Simulation summary

We ran r2SCAN+U on TlCuO (C2/c) (temperature: 300) and found that its maximum directional κ<sub>L</sub> at room temperature from the r2SCAN+U phonon Boltzmann transport equation is 0.35 W/mK, its directionally averaged isotopically pure lattice thermal conductivity κ<sub>lat</sub> at room temperature from the Boltzmann transport equation with r²SCAN+U is 0.33 W/mK, its r2SCAN+U BTE 4ph share of heat-carrying phonon scattering at room temperature is 26.8 %, its r2SCAN+U BTE phonon MFP at 50% thermal conductivity accumulation at room temperature is 1.8 nm, its lattice thermal conductivity along the a axis at room temperature from the Boltzmann transport equation with r2SCAN+U is 0.35 W/mK and its b-axis κ<sub>L</sub> at room temperature from the phonon BTE with r2SCAN+U is 0.33 W/mK. We ran DD-RSH-CAM on aluminum replacing silicon in ordered Ge<sub>0.75</sub>Si<sub>0.25</sub>O<sub>2</sub> (P3<sub>2</sub>21) (remark: further charges may be stable) and found that its 0–0 transition energy for electron capture starting from charge state 0 is 5.60 eV, its Franck–Condon relaxation energy on electron trapping by the 0 charge state is 1.66 eV, its mean energy of the phonons coupled to electron capture by a center of charge 0 is 71 meV, its lower-bound estimate of the Huang–Rhys parameter S for electron trapping in charge state 0 is 23.3, its classical electron capture barrier ΔE<sub>b</sub> (initial charge 0) is 2.33 eV and its emission peak energy for radiative electron capture in charge state 0 is 3.93 eV. We ran r2SCAN shifted to the HSE06 gap on Tl4Si5O12 (C2/c) and found that its long-wavelength index of refraction is 1.83, its high-frequency relative permittivity is 3.34, its RI at 589 nm is 1.88, its birefringence in the long-wavelength limit is 0.018, its refractive-index anisotropy at 589 nm is 0.023 and its Abbe's number is 23. When Ba2Sr6IrPt (Fm-3m) is calculated with r2SCAN, the V<sub>zz</sub>(Pt) is 0.00 ×10²¹ V/m². When BaAuGaGe<sub>2</sub> (I-4m2) is calculated with r2SCAN, the DOS within ~0.2 eV of E<sub>F</sub> is 0.268 states/eV per atom, the Drude plasma energy ħω_p averaged over directions is 3.866 eV, the basal-plane Drude plasma energy ħω_p is 3.996 eV, the intraband plasma frequency ω<sub>p</sub> (E ∥ c) is 3.593 eV, the orientation-averaged ρλ product is 27.91 10⁻¹⁶ Ω m² and the (ρλ)_ab is 26.56 10⁻¹⁶ Ω m². We ran HSE06 on fluorine at an interstitial site adjacent to nitrogen replacing oxygen in InGaZnO<sub>4</sub> (P2/m) (an ordered alloy) (remark: N_O–F_i(+1) can rearrange into a lower defect; the host may rearrange around N_O–F_i(+1); N_O–F_i can rearrange into a lower defect) and found that its M<sub>tot</sub> (q = +1) is 1 μ_B. We ran r2SCAN on Ca on La's site next to F on O's site in rhombohedral LaAlO3 (R-3c) and found that its E(d = 4.56 Å) − E(nearest pair) for q = 0 (lowest found) is 0.12 eV, its E(d = 4.64 Å) − E(nearest pair) for q = 0 (lowest found) is 0.11 eV, its E(d = 4.65 Å) − E(nearest pair) for q = 0 (lowest found) is 0.12 eV and its E(d = 4.74 Å) − E(nearest pair) for q = 0 (lowest found) is 0.10 eV. We ran r2SCAN+rVV10 on BiSbSe4 (C2/m) and found that its calculated density is 6.46 g/cm^3, its formation energy ΔE<sub>cp</sub> relative to the most competing phases is 14 meV atom⁻¹ and its atomization energy per atom is 2.98 eV atom⁻¹. When MnTaO<sub>3</sub>F (P-1) is calculated with r2SCAN+U, the number of 2p electrons per fluorine atom in filled states is 5.7 and the DOS-weighted average of E − E<sub>VBM</sub> over occupied F 2p states is -4.91 eV. We ran r2SCAN on YHfGe (I4/mmm) and found that its unscreened Drude plasma frequency ħω_p is 3.42 eV, its lowest principal unscreened plasma frequency is 2.68 eV, its lowest plasmon excitation energy is 15.64 eV, its solar-weighted absorptance of an optically thick sample is 51 %, its visible light transmittance of a 10 nm film is 30 % and its hyperbolic spectral bandwidth Δ(ħω) is 0.00 eV. When Fr<sub>4</sub>PoS (P4/mmm) is calculated with r2SCAN+rVV10, the hole effective mass in the ab plane is 3.0 m_e and the c-axis hole mass m<sub>h</sub>,c is 1.9 m_e. We ran r2SCAN+rVV10 on Tl<sub>2</sub>Sc<sub>2</sub>HfTe<sub>6</sub> (C2/m) and found that its number of 5s electrons per tellurium atom in filled states is 1.7, its DOS-weighted average of E − E<sub>VBM</sub> over occupied Te 5s states is -11.12 eV, its number of 5p electrons per tellurium atom in filled states is 4.5 and its DOS-weighted average of E − E<sub>VBM</sub> over occupied Te 5p states is -2.62 eV. We ran r2SCAN shifted to the HSE06 gap on NaPtUS<sub>3</sub> (Cmcm) and found that its calculated E<sub>onset</sub> − E<sub>g</sub> is 0.14 eV, its direct absorption edge (α = 10 μm⁻¹) is 1.37 eV, its direct absorption coefficient at 589 nm is 20 per μm and its ideal PCE at 0.5 μm absorber thickness (direct transitions only) is 28.2 %. When La<sub>2</sub>NICl<sub>2</sub> (C2/m) is calculated with HSE06, the calculated direct gap E<sub>g</sub>^dir is 3.20 eV, the calculated E<sub>gap</sub> with SO coupling is 2.97 eV and the calculated smallest same-k valence-to-conduction gap with SOC is 3.05 eV. When BaIrZn<sub>2</sub>In (P4/mmm) is calculated with r2SCAN, the average interband ε₂ between 800 and 2500 nm is 3.9. When a (100)-oriented surface of CaMg<sub>4</sub>Si<sub>3</sub> (P4/mmm) (Mg<sub>2</sub>Si<sub>2</sub> termination above CaMg<sub>2</sub>Si and, on the other side, CaMg<sub>2</sub>Si termination above Mg<sub>2</sub>Si<sub>2</sub>) is calculated with r2SCAN, the average surface energy of the two slab faces is 0.96 J/m^2 and the directionally averaged mean tensile surface stress f is 0.6 N/m.